Simulation summary

When antisite N on the O sublattice in baddeleyite-type tantalum oxide nitride is calculated with r2SCAN with HSE06 band edges (remark: further charges may be stable), the ZPL (e⁻ capture at q = 0) is 2.18 eV, the E_rel (e⁻ capture at q = 0) is 0.61 eV, the average phonon energy for electron capture in charge state 0 is 53 meV, the lower bound on the HR factor for electron capture at charge 0 is 11.5, the classical barrier for electron capture by multiphonon emission at a center of charge 0 is 1.01 eV and the emission peak energy for radiative electron capture in charge state 0 is 1.57 eV.
When Mn on the Ge site in ordered Ge0.5Si0.5S2 (I-4) is calculated with r2SCAN with HSE06 band edges, the ZPL (e⁻ capture at q = 0) is 2.11 eV.
We ran r2SCAN with HSE06 band edges on a S vacancy defect in BaBiBS4 (C2/m) (4i position, fractional coordinates 0.34, 0, 0.95) and found that its zero-phonon energy for hole capture at a centre of charge -2 is 1.53 eV, its relaxation energy for hole capture in charge state -2 is 0.53 eV, its avg. phonon energy (h⁺ capture at q = -2) is 21 meV, its lower bound on the Huang–Rhys factor S for hole capture in charge state -2 is 24.9, its ΔE_b (classical, nonradiative hole capture, q = -2) is 0.48 eV and its vertical emission energy for radiative hole capture by the -2 state is 1.01 eV.
When an O vacancy defect in Na2PdO2 (sodium palladium oxide) (Immm) is calculated with r2SCAN with HSE06 band edges, the zero-phonon energy for hole capture at a centre of charge -1 is 2.34 eV, the relaxation energy for hole capture in charge state -1 is 0.59 eV, the avg. phonon energy (h⁺ capture at q = -1) is 48 meV, the lower bound on the Huang–Rhys factor S for hole capture in charge state -1 is 12.1, the ΔE_b (classical, nonradiative hole capture, q = -1) is 1.31 eV and the vertical emission energy for radiative hole capture by the -1 state is 1.75 eV.
We ran r2SCAN with HSE06 band edges on Li on the Sr site in strontium gallate (P2_1/c) (site multiplicity 4, Wyckoff letter e, coordinates 0.46 0.74 0.15) and found that its ZPL (e⁻ capture at q = 0) is 3.23 eV, its E_rel (e⁻ capture at q = 0) is 1.61 eV, its average phonon energy for electron capture in charge state 0 is 49 meV, its lower bound on the HR factor for electron capture at charge 0 is 33.0, its classical barrier for electron capture by multiphonon emission at a center of charge 0 is 0.41 eV and its emission peak energy for radiative electron capture in charge state 0 is 1.62 eV.
We ran r2SCAN with HSE06 band edges on Eu on the Pb site in Pb2B2O5 (P1) (1a (0.66, 0.47, 0.66)) and found that its ZPL (e⁻ capture at q = +1) is 1.99 eV, its E_rel (e⁻ capture at q = +1) is 0.54 eV, its average phonon energy for electron capture in charge state +1 is 56 meV, its classical barrier for electron capture by multiphonon emission at a center of charge +1 is 0.98 eV, its emission peak energy for radiative electron capture in charge state +1 is 1.45 eV and its FWHM at 300 K of the luminescence from electron capture by a centre of charge +1 is 0.46 eV.
When Te on As's site in BaAs2 (Pc) (site 2a at 0.9 0.35 0.71) is calculated with r2SCAN+rVV10 with HSE06 band edges, the zero-phonon energy for hole capture at a centre of charge 0 is 0.58 eV, the relaxation energy for hole capture in charge state 0 is 0.26 eV, the avg. phonon energy (h⁺ capture at q = 0) is 13 meV, the lower bound on the Huang–Rhys factor S for hole capture in charge state 0 is 19.5, the ΔE_b (classical, nonradiative hole capture, q = 0) is 0.10 eV and the vertical emission energy for radiative hole capture by the 0 state is 0.32 eV.
When a H interstitial defect in Ge2SiO6 (C2/c) is calculated with r2SCAN with HSE06 band edges, the zero-phonon energy for hole capture at a centre of charge -1 is 4.14 eV, the relaxation energy for hole capture in charge state -1 is 2.47 eV, the vertical emission energy for radiative hole capture by the -1 state is 1.66 eV and the full width at half maximum of the emission band at 300 K for hole capture at charge -1 is 0.94 eV.
When Nb vacancy in Sr2NbN3 (C2/c) is calculated with r2SCAN with HSE06 band edges, the ZPL (e⁻ capture at q = +1) is 1.70 eV, the E_rel (e⁻ capture at q = +1) is 1.05 eV, the emission peak energy for radiative electron capture in charge state +1 is 0.65 eV and the FWHM at 300 K of the luminescence from electron capture by a centre of charge +1 is 0.59 eV.